Compound & Space group & Method & Valence-band density-of-states effective mass [mₑ] & Effective DOS N$_{v}$ (T = 300 K) [per cm³] & Energy offset between the first and second valence bands [eV] \\
\hline
monoclinic TaGaBr$_{6}$ & C2/m & r2SCAN+rVV10 & 1.6 & 4.9e+19 & 1.44 \\
monoclinic YbGeI$_{4}$ & C2/m & r2SCAN+rVV10 & 24 & 3e+21 & 0.00 \\